Computed values

According to DD-RSH-CAM, a N atom occupying an O lattice site in CoO6ScSm2 [No. 14] (site 4e at 0.14 0.21 0.45) (remark: 4f levels left out) has a (+1/0) charge transition level above the VBM of 1.61 eV, a (+1/0) charge transition level below the CBM of 4.73 eV, a (0/-1) charge transition level above the VBM of 2.77 eV and a (0/-1) charge transition level below the CBM of 3.57 eV.
According to PBE0, the Li interstitial adjacent to a N atom occupying an O lattice site in OZn (remark: N_O–Li_i(+4) may not be converged) has a (+4/+1) charge transition level above the VBM of 0.44 eV.
According to HSE06, a F atom occupying an O lattice site in LaO8RbW2 [No. 12] (site 4i at 0.08 0 0.91) (remark: further charges may be stable) has a (+1/-1) charge transition level above the VBM of 4.19 eV and a (+1/-1) charge transition level below the CBM of 1.01 eV.
At the r2SCAN+rVV10 with HSE06 band edges level, N on Te's site in defect chalcopyrite CdAl2Te4 [I-4] (remark: further charges may be stable) shows a (0/-1) charge transition level above the VBM of 0.52 eV and a (0/-1) charge transition level below the CBM of 2.05 eV.
At the HSE06 level, the H interstitial in BaO7S2 [No. 2] shows a (+1/-1) charge transition level above the VBM of 2.97 eV and a (+1/-1) charge transition level below the CBM of 4.05 eV.
At the r2SCAN with HSE06 band edges level, interstitial H in chalcopyrite AgGaSe2 [I-42d] shows a (+1/-1) charge transition level above the VBM of 1.23 eV and a (+1/-1) charge transition level below the CBM of 0.17 eV.
According to r2SCAN with HSE06 band edges, Nb on W's site in TmAcWO6 [P312] (remark: 4f levels left out) has a (+1/0) charge transition level above the VBM of 1.00 eV, a (+1/0) charge transition level below the CBM of 3.68 eV, a (0/-1) charge transition level above the VBM of 1.08 eV and a (0/-1) charge transition level below the CBM of 3.60 eV.
According to HSE06, a P vacancy in pseudocubic P4Si3 [No. 215] has a (+1/0) charge transition level above the VBM of 0.36 eV, a (+1/0) charge transition level below the CBM of 0.66 eV, a (0/-1) charge transition level above the VBM of 0.66 eV and a (0/-1) charge transition level below the CBM of 0.36 eV.
According to HSE06, the Si interstitial in anatase O2Ti [No. 141] (remark: further charges may be stable) has a (+4/+3) charge transition level above the VBM of 3.60 eV, a (+4/+3) charge transition level below the CBM of 0.07 eV, a (+3/+2) charge transition level below the CBM of 0.04 eV, a (+2/+1) charge transition level below the CBM of 0.02 eV and a (+1/0) charge transition level below the CBM of 0.00 eV.
According to HSE06, an Y atom occupying a Zr lattice site adjacent to a W atom occupying a Hf lattice site in HfO4Zr [No. 7] (an ordered alloy) (remark: some electrons of W_Hf–Y_Zr(-4) may be the host's own; some electrons of W_Hf–Y_Zr(-5) may be the host's own) has a (-4/-5) charge transition level above the VBM of 5.40 eV and a (-4/-5) charge transition level below the CBM of 0.19 eV.
At the HSE06 level, a Cl atom occupying a F lattice site in AuFO [No. 148] shows a (+1/0) charge transition level above the VBM of 0.09 eV and a (+1/0) charge transition level below the CBM of 3.13 eV.
At the r2SCAN with HSE06 band edges level, Zn on Li's site in β-Li3PO4 [Pmn21] (site 4b at 0.25 0.33 0.5) (remark: further charges may be stable) shows a (+1/-1) charge transition level above the VBM of 6.12 eV and a (+1/-1) charge transition level below the CBM of 1.89 eV.